| compound | symmetry | functional | volume-specific absorption cross-section σ_abs/V of a small sphere in H₂O (400–700 nm) [μm²/μm³] | volume-specific absorption cross-section σ_abs/V of a small sphere in H₂O (700–1350 nm) [μm²/μm³] |
|---|---|---|---|---|
| Hf6ZnAl | P4/mmm, No. 123 | r²SCAN | 14 | 3.8 |